Computed values

ordered AgIn0.5Al0.5Se2 [I-4, tetragonal], electron self-trapping | r2SCAN+rVV10 (remark: no self-trapped carrier was found) | trapping energy 0.00 eV